Calculated properties

1. rhombohedral Bi2Se3 [R-3m, no. 166]: HSE06+D3(BJ) calculated band gap 0.6 eV [measured: band gap 0.27 eV (tetradymite, 298 K)]
2. C9H9ClO3 [P2_1, no. 4], under an applied pressure of 0.5 GPa: LDA calculated band gap 2.8 eV